First-principles data

r²SCAN+rVV10 shifted to the HSE06 gap gives KLaIn2Br6 (space group R3, #146) a refractive index perpendicular to the c axis at 589 nm of 2.00 and a RI at 589 nm (along c) of 1.97. r²SCAN+rVV10 shifted to the HSE06 gap gives C8H5Cl2NO (space group P21/c, #14) an index of refraction for 589 nm light polarized perpendicular to the bc-plane of 1.74, a n_b(589 nm) of 1.87 and a RI at 589 nm (along c) of 1.92.